First-principles data

## Sc4Te2Se (space group R-3m)
PET-MAD-S 1.6 (machine-learned potential) results
cell volume (hexagonal axes): 514.7 Å³
number of atoms in the cell: 21
volume per atom: 24.51 Å³

## Li$_2$Ca$_4$ZnCd (space group #166)
GGA-PBEsol results
cell volume (hexagonal axes): 644.9 Å³
number of atoms in the cell: 24